First-principles data

r2SCAN+rVV10 run on ZnTmCsSe3 (Cmcm) finished: 11 component of the elastic stiffness tensor in Voigt notation = 75.2 GPa, 12 component of the elastic stiffness tensor in Voigt notation = 16.6 GPa, 13 component of the elastic stiffness tensor in Voigt notation = 12.4 GPa, 22 component of the elastic stiffness tensor in Voigt notation = 40.6 GPa, 23 component of the elastic stiffness tensor in Voigt notation = 12.6 GPa, 33 component of the elastic stiffness tensor in Voigt notation = 91.8 GPa
r2SCAN+rVV10 run on InSe (C2/m) finished: 44 component of the elastic stiffness tensor in Voigt notation = 5.6 GPa, 55 component of the elastic stiffness tensor in Voigt notation = 18.5 GPa, 66 component of the elastic stiffness tensor in Voigt notation = 11.9 GPa, 15 component of the elastic stiffness tensor in Voigt notation = 7.4 GPa, 25 component of the elastic stiffness tensor in Voigt notation = 3.1 GPa, 35 component of the elastic stiffness tensor in Voigt notation = 3.2 GPa
r2SCAN+rVV10 run on CdC2O4·3H2O (P-1) finished: 11 component of the elastic stiffness tensor in Voigt notation = 87.7 GPa, 12 component of the elastic stiffness tensor in Voigt notation = 22.8 GPa, 13 component of the elastic stiffness tensor in Voigt notation = 23.4 GPa, 22 component of the elastic stiffness tensor in Voigt notation = 47.0 GPa, 23 component of the elastic stiffness tensor in Voigt notation = 24.9 GPa, 33 component of the elastic stiffness tensor in Voigt notation = 38.0 GPa
r2SCAN run on RhNi3La4 (Pmm2) finished: 44 component of the elastic stiffness tensor in Voigt notation = 29.5 GPa, 55 component of the elastic stiffness tensor in Voigt notation = 13.6 GPa, 66 component of the elastic stiffness tensor in Voigt notation = 13.9 GPa
r2SCAN run on ZnAu3Pd (P-1) finished: 24 component of the elastic stiffness tensor in Voigt notation = -7.2 GPa, 25 component of the elastic stiffness tensor in Voigt notation = -1.8 GPa, 26 component of the elastic stiffness tensor in Voigt notation = -0.5 GPa, 34 component of the elastic stiffness tensor in Voigt notation = 6.5 GPa, 35 component of the elastic stiffness tensor in Voigt notation = -3.8 GPa, 36 component of the elastic stiffness tensor in Voigt notation = 12.5 GPa
r2SCAN run on Pt2Fe (Cmcm) finished: 11 component of the elastic stiffness tensor in Voigt notation = 313 GPa, 13 component of the elastic stiffness tensor in Voigt notation = 196 GPa, 22 component of the elastic stiffness tensor in Voigt notation = 311 GPa, 23 component of the elastic stiffness tensor in Voigt notation = 184 GPa, 33 component of the elastic stiffness tensor in Voigt notation = 299 GPa
r2SCAN run on Pb2TiO(SeO3)2ClF (P21) finished: 46 component of the elastic stiffness tensor in Voigt notation = 10.3 GPa
r2SCAN run on Zr5HfC6 (C2/m) finished: 11 component of the elastic stiffness tensor in Voigt notation = 463 GPa, 12 component of the elastic stiffness tensor in Voigt notation = 115 GPa, 13 component of the elastic stiffness tensor in Voigt notation = 120 GPa, 22 component of the elastic stiffness tensor in Voigt notation = 464 GPa, 23 component of the elastic stiffness tensor in Voigt notation = 121 GPa, 33 component of the elastic stiffness tensor in Voigt notation = 458 GPa
r2SCAN+U run on SrZnMn(PO4)2 (P-1) finished: 45 component of the elastic stiffness tensor in Voigt notation = -1.0 GPa, 46 component of the elastic stiffness tensor in Voigt notation = 2.5 GPa, 56 component of the elastic stiffness tensor in Voigt notation = 5.9 GPa
r2SCAN run on Ca9Ge3N2 (P-3m1) finished: 11 component of the elastic stiffness tensor in Voigt notation = 94.2 GPa, 12 component of the elastic stiffness tensor in Voigt notation = 26.3 GPa, 13 component of the elastic stiffness tensor in Voigt notation = 18.5 GPa, 33 component of the elastic stiffness tensor in Voigt notation = 100 GPa, 44 component of the elastic stiffness tensor in Voigt notation = 26.5 GPa, 14 component of the elastic stiffness tensor in Voigt notation = -8.8 GPa
r2SCAN+U run on MoYCa2O6 (P2_1/c) finished: 11 component of the elastic stiffness tensor in Voigt notation = 233 GPa, 12 component of the elastic stiffness tensor in Voigt notation = 124 GPa, 13 component of the elastic stiffness tensor in Voigt notation = 87.8 GPa, 22 component of the elastic stiffness tensor in Voigt notation = 268 GPa, 23 component of the elastic stiffness tensor in Voigt notation = 87.0 GPa, 33 component of the elastic stiffness tensor in Voigt notation = 252 GPa
r2SCAN+rVV10 run on Ir2La4Se (R-3m) finished: 11 component of the elastic stiffness tensor in Voigt notation = 97.8 GPa, 12 component of the elastic stiffness tensor in Voigt notation = 35.1 GPa, 13 component of the elastic stiffness tensor in Voigt notation = 27.4 GPa, 33 component of the elastic stiffness tensor in Voigt notation = 51.6 GPa, 44 component of the elastic stiffness tensor in Voigt notation = 18.4 GPa, 14 component of the elastic stiffness tensor in Voigt notation = 8.3 GPa
r2SCAN run on PtFeV6 (Pm-3) finished: 11 component of the elastic stiffness tensor in Voigt notation = 420 GPa, 12 component of the elastic stiffness tensor in Voigt notation = 108 GPa, 44 component of the elastic stiffness tensor in Voigt notation = 94.0 GPa
r2SCAN run on Au2MgSr2 (C2/m) finished: 11 component of the elastic stiffness tensor in Voigt notation = 34.4 GPa, 12 component of the elastic stiffness tensor in Voigt notation = 38.0 GPa, 13 component of the elastic stiffness tensor in Voigt notation = 27.2 GPa, 22 component of the elastic stiffness tensor in Voigt notation = 63.4 GPa, 23 component of the elastic stiffness tensor in Voigt notation = 30.7 GPa, 33 component of the elastic stiffness tensor in Voigt notation = 63.9 GPa
r2SCAN+rVV10 run on FeMnTe2 (P-4m2) finished: 11 component of the elastic stiffness tensor in Voigt notation = 48.5 GPa, 12 component of the elastic stiffness tensor in Voigt notation = 6.0 GPa, 13 component of the elastic stiffness tensor in Voigt notation = 11.3 GPa, 33 component of the elastic stiffness tensor in Voigt notation = 26.9 GPa, 44 component of the elastic stiffness tensor in Voigt notation = 10.4 GPa, 66 component of the elastic stiffness tensor in Voigt notation = 15.2 GPa
r2SCAN run on AlYTeO6 (P-31c) finished: 11 component of the elastic stiffness tensor in Voigt notation = 322 GPa, 12 component of the elastic stiffness tensor in Voigt notation = 128 GPa, 13 component of the elastic stiffness tensor in Voigt notation = 102 GPa, 33 component of the elastic stiffness tensor in Voigt notation = 218 GPa, 44 component of the elastic stiffness tensor in Voigt notation = 88.6 GPa, 15 component of the elastic stiffness tensor in Voigt notation = 29.8 GPa